Q: What does DFT-r2SCAN give for CuOZr<sub>3</sub> in Cmcm, no. 63?
A: The interband ε2 (3 eV) is 11 and the interband ε2 (5 eV) is 8.1.

Q: What does DFT-r2SCAN give for Cu<sub>3</sub>Ga<sub>5</sub>Y<sub>2</sub> in P-4m2, no. 115?
A: The interband ε2 (3 eV) is 13 and the interband ε2 (5 eV) is 10.

Task: estimate the DFT-r2SCAN result for Ir<sub>2</sub>Ru<sub>3</sub>W<sub>3</sub> in Pmmm, no. 47.
Answer: interband ε2 (0.5 eV) 110, interband ε2 (0.75 eV) 82, interband ε2 (1 eV) 61, interband ε2 (1.25 eV) 47, interband ε2 (1.5 eV) 37 and interband ε2 (2 eV) 37

Q: What does DFT-r2SCAN give for AlNbRu<sub>2</sub> in P4/mmm, no. 123?
A: The interband ε2 (3 eV) is 25 and the interband ε2 (5 eV) is 15.

Q: What does DFT-r2SCAN give for PtScZn<sub>3</sub> in Pm-3m, no. 221?
A: The interband ε2 (3 eV) is 9.5 and the interband ε2 (5 eV) is 8.3.

Q: What does DFT-r2SCAN give for Ag<sub>3</sub>InZn<sub>2</sub> in Pmmn, no. 59?
A: The interband ε2 (3 eV) is 9.6 and the interband ε2 (5 eV) is 2.9.

Task: estimate the DFT-r2SCAN result for Al<sub>3</sub>Sr<sub>2</sub> in Fdd2, no. 43.
Answer: interband ε2 (0.5 eV) 53, interband ε2 (0.75 eV) 38, interband ε2 (1 eV) 36, interband ε2 (1.25 eV) 37, interband ε2 (1.5 eV) 27 and interband ε2 (2 eV) 18

Task: estimate the DFT-r2SCAN result for NiIr3 in I4/mmm.
Answer: interband ε2 (3 eV) 18 and interband ε2 (5 eV) 7.1

Task: estimate the DFT-r2SCAN result for Sr2RhPd3Sn4 in P-4m2.
Answer: interband ε2 (0.5 eV) 39, interband ε2 (0.75 eV) 50, interband ε2 (1 eV) 37, interband ε2 (1.25 eV) 31, interband ε2 (1.5 eV) 19 and interband ε2 (2 eV) 9.8

Task: estimate the DFT-r2SCAN result for C<sub>3</sub>TiV<sub>5</sub> in C2/m, no. 12.
Answer: interband ε2 (0.5 eV) 59, interband ε2 (0.75 eV) 39, interband ε2 (1 eV) 31, interband ε2 (1.25 eV) 29, interband ε2 (1.5 eV) 25 and interband ε2 (2 eV) 24

Task: estimate the DFT-r2SCAN result for Ca<sub>3</sub>Ga<sub>4</sub>Ge<sub>2</sub> in P-62m, no. 189.
Answer: interband ε2 (3 eV) 15 and interband ε2 (5 eV) 4.9

Q: What does DFT-r2SCAN give for Au<sub>2</sub>Ga<sub>2</sub>MgSc in P-3m1, no. 164?
A: The interband ε2 (0.5 eV) is 27, the interband ε2 (0.75 eV) is 33, the interband ε2 (1 eV) is 24, the interband ε2 (1.25 eV) is 17, the interband ε2 (1.5 eV) is 11 and the interband ε2 (2 eV) is 14.

Q: What does DFT-r2SCAN give for IrCuZn2 in I4/mmm?
A: The interband ε2 (3 eV) is 9.3 and the interband ε2 (5 eV) is 8.0.

Q: What does DFT-r2SCAN give for As<sub>3</sub>GeLaRh<sub>6</sub> in P-6m2, no. 187?
A: The interband ε2 (0.5 eV) is 50, the interband ε2 (0.75 eV) is 31, the interband ε2 (1 eV) is 19, the interband ε2 (1.25 eV) is 20, the interband ε2 (1.5 eV) is 24 and the interband ε2 (2 eV) is 23.

Task: estimate the DFT-r2SCAN result for AlNScY<sub>2</sub> in P4/mmm, no. 123.
Answer: interband ε2 (0.5 eV) 0.04, interband ε2 (0.75 eV) 1.4, interband ε2 (1 eV) 2.9, interband ε2 (1.25 eV) 11, interband ε2 (1.5 eV) 21 and interband ε2 (2 eV) 26

Q: What does DFT-r2SCAN give for LaPtGe2 in Cmcm?
A: The interband ε2 (3 eV) is 13 and the interband ε2 (5 eV) is 8.4.